Calculations on ScBiSb2Se2Te4 in Pm (+1% biaxial strain in the (010) plane) with DD-RSH-CAM yield a theoretical minimum direct energy gap of 1.140 eV.
Calculations on orthorhombic Fe<sub>2</sub>GeO<sub>5</sub> in Cmcm with r²SCAN+U yield a maximum sphere-projected spin moment of 3.89 μ_B and an energy difference E<sub>non</sub>-AM − E<sub>AM</sub> between the most stable non-altermagnetic and altermagnetic orders of -90 meV per magnetic atom.